Simulation summary

As measured, Hf (P63/mmc) has a shear modulus of 55.8 GPa (hcp), a Young's modulus of 138 GPa (hcp), a C11 of 189.1 GPa (hcp, single crystal, 73 K, contains 4.1 mass% Zr) and a C12 of 75.7 GPa (hcp, single crystal, 173 K, contains 4.1 mass% Zr). Within DFT-PBEsol, alpha-Hf is found to have a density of states N(E) averaged over approximately EF ± 0.2 eV of 0.791 states/eV per atom, an average band velocity magnitude at EF of 3.567 10⁵ m/s, an arithmetic mean of the Voigt and Reuss shear moduli of 55.93 GPa, a polycrystalline Young's modulus (Hill) of 144.3 GPa, a c11 of 189.0 GPa and a c12 of 76.70 GPa.
ZrTi2C3 (space group P-3m1) was studied in DFT (r2SCAN), where its density of states N(E) averaged over approximately EF ± 0.2 eV equals 0.133 states/eV per atom, its polarization-averaged intraband plasma energy equals 3.658 eV, its in-plane Drude plasma frequency equals 3.604 eV, its Drude ħω_p (c-axis component) equals 3.765 eV, its direction-averaged ρλ equals 25.14 10⁻¹⁶ Ω m² and its ρλ perpendicular to the c-axis equals 26.30 10⁻¹⁶ Ω m².
Within DFT-PBEsol, MgCNi3 (space group Pm-3m) is found to have a density of states N(E) averaged over approximately EF ± 0.2 eV of 0.865 states/eV per atom, an arithmetic mean of the Voigt and Reuss shear moduli of 63.82 GPa, a polycrystalline Young's modulus (Hill) of 172.4 GPa, a c11 of 353.9 GPa, a c12 of 112.1 GPa and a c44 of 40.39 GPa.
TiTaC2 (space group R-3m) was studied in DFT (LDA), where its density of states N(E) averaged over approximately EF ± 0.2 eV equals 0.297 states/eV per atom and its average band velocity magnitude at EF equals 6.749 10⁵ m/s.
Pt3Zn (space group Pm-3m) (on the lattice of Pt3Sn) was studied in PW91, where its density of states N(E) averaged over approximately EF ± 0.2 eV equals 0.992 states/eV per atom and its average band velocity magnitude at EF equals 3.982 10⁵ m/s.
Within DFT (r2SCAN), the (010) face of ordered NbAs0.75P0.25 (space group Cm) (t_film = 8.5 Å) is found to have a density of states N(E) averaged over approximately EF ± 0.2 eV of 0.602 states/eV per atom.
Within PBE+SOC, NbTi3N4 (space group P4/mmm) (constrained to the HfTi3N4 lattice) is found to have a density of states N(E) averaged over approximately EF ± 0.2 eV of 0.429 states/eV per atom.
fluorite-type LaH2 (space group Fm-3m) was studied in DFT-PBE, where its density of states N(E) averaged over approximately EF ± 0.2 eV equals 0.329 states/eV per atom and its average band velocity magnitude at EF equals 4.944 10⁵ m/s.
Within DFT (r2SCAN), a 2D sheet of ZrSeTe is found to have a density of states N(E) averaged over approximately EF ± 0.2 eV of 0.182 states/eV per atom.
Ca2N (space group R-3m) (at 2 GPa) was studied in DFT (LDA), where its density of states N(E) averaged over approximately EF ± 0.2 eV equals 0.309 states/eV per atom and its average band velocity magnitude at EF equals 4.387 10⁵ m/s.
Within DFT-PBEsol, B2 PdCu (space group Pm-3m) is found to have a density of states N(E) averaged over approximately EF ± 0.2 eV of 0.716 states/eV per atom, an average band velocity magnitude at EF of 3.686 10⁵ m/s, an arithmetic mean of the Voigt and Reuss shear moduli of 53.34 GPa, a polycrystalline Young's modulus (Hill) of 146.0 GPa, a c11 of 208.8 GPa and a c12 of 173.1 GPa.
Within r2SCAN+rVV10, Zr2VCN2 (space group P3m1) is found to have a density of states N(E) averaged over approximately EF ± 0.2 eV of 0.389 states/eV per atom.